Within r2SCAN, Ba8SrIn4N (I4/m) is found to have an energy above the convex hull of 24 meV per atom, a cohesion energy of 2.80 eV per atom, a DOS at EF of 0.66 per eV per atom, a bare Sommerfeld coefficient of 22.0 mJ/(mol K²) and a mass per unit volume of 4.76 g/cc.

Y3MgAl2 (P4/mmm) was studied in r2SCAN, where its energy above the convex hull equals 28 meV per atom, its cohesion energy equals 3.89 eV per atom, its DOS at EF equals 0.50 per eV per atom, its bare Sommerfeld coefficient equals 7.08 mJ/(mol K²) and its mass per unit volume equals 3.87 g/cc.

Cu3ZrSe4 (P-43m) was studied in r2SCAN, where its energy above the convex hull equals 88 meV per atom, its cohesion energy equals 4.06 eV per atom, its DOS at EF equals 1.00 per eV per atom, its bare Sommerfeld coefficient equals 18.88 mJ/(mol K²) and its mass per unit volume equals 5.35 g/cc.

Cs2BaCu3F12 (C2/m) was studied in r2SCAN, where its energy above the convex hull equals 6 meV per atom, its cohesion energy equals 3.93 eV per atom, its DOS at EF equals 0.20 per eV per atom, its bare Sommerfeld coefficient equals 8.6 mJ/(mol K²) and its mass per unit volume equals 4.72 g/cc.

Within r2SCAN, CoNiGe4 (R-3m) is found to have an energy above the convex hull of 47 meV per atom, a cohesion energy of 4.23 eV per atom, a DOS at EF of 0.26 per eV per atom, a bare Sommerfeld coefficient of 3.66 mJ/(mol K²) and a mass per unit volume of 7.60 g/cc.

Within r2SCAN, Sc4CoIr (C2/c) is found to have an energy above the convex hull of 79 meV per atom, a cohesion energy of 5.15 eV per atom, a DOS at EF of 0.63 per eV per atom, a bare Sommerfeld coefficient of 8.94 mJ/(mol K²), a mass per unit volume of 6.07 g/cc and a heat of formation with spin-orbit effects included of -0.483 eV per atom.

Within r2SCAN, Zr4CuAl (P4/mcc) is found to have an energy above the convex hull of 51 meV per atom, a cohesion energy of 5.26 eV per atom, a DOS at EF of 1.26 per eV per atom, a bare Sommerfeld coefficient of 17.82 mJ/(mol K²) and a mass per unit volume of 6.29 g/cc.

HfTi3 (P63/mmc) was studied in r2SCAN, where its energy above the convex hull equals 44 meV per atom, its cohesion energy equals 5.07 eV per atom, its DOS at EF equals 0.88 per eV per atom, its bare Sommerfeld coefficient equals 8.28 mJ/(mol K²), its mass per unit volume equals 7.19 g/cc and its heat of formation with spin-orbit effects included equals 0.027 eV per atom.